Simulation summary

formula & symmetry & functional & remark & result \\
\hline
CaMg2Cd3 & P4/mmm & MACE-MPA-0 (machine-learned potential) & - & volume of the unit cell (Z = 1) 142.7 Å³ \\
FeI3 & R-3 & rVV10 & doubtful & volume of the unit cell (hexagonal axes) 763.5 Å³; number of formula units Z 6; volume per atom 31.81 Å³ \\